amorphous La40O60, C_i center, avg. over sites
functional: HSE06 hybrid DFT
remark: this method missed its lab check; a learned potential made the glass; only 1 of 3 sites gave a value
vertical defect level above Ev, charge state +3 to +2: 4.42 eV
vertical CTL (+3 → +2) depth from the CBM: 0.50 eV

amorphous Al2O3, Eu on Al's site, mean over sites
functional: HSE06 hybrid DFT
remark: this method missed its lab check; a learned potential made the glass; only 2 of 6 sites gave a value
vertical defect level above Ev, charge state +1 to 0: 2.57 eV
vertical CTL (+1 → 0) depth from the CBM: 2.86 eV